{"compound": "thallium iron hafnium fluoride (TlFeHf2F11)", "space_group": "C2/m, monoclinic", "method": "PBE+U", "unit cell volume [Å³]": 490.5, "number of formula units Z": 2}
{"compound": "barium lead tin sulfide (BaPbSn2S4)", "space_group": "C2/m, monoclinic", "method": "PET-OMat-S (machine-learned potential)", "unit cell volume (Z = 2) [Å³]": 449.4}
{"compound": "Cr4Mg2CAs", "space_group": "P-3m1, trigonal", "method": "DFT (r2SCAN)", "remark": "doubtful", "unit cell volume [Å³]": 123.8, "number of formula units Z": 1, "volume per atom [Å³]": 15.48}
{"compound": "Mg3S2Se", "space_group": "Immm, orthorhombic", "method": "DFT (PBEsol)", "unit cell volume (Z = 2) [Å³]": 219.7}